Simulation summary

tetragonal K$_2$CoMnO$_4$ [I$\bar{4}$, No. 82] by r²SCAN+U → unit cell volume 234.7 Å³, number of atoms in the cell 16